compound & symmetry & functional & unit cell volume [Å³] & number of atoms in the cell \\
\hline
Nb5Fe & #123 & hybrid DFT (HSE06) & 102.4 & 6 \\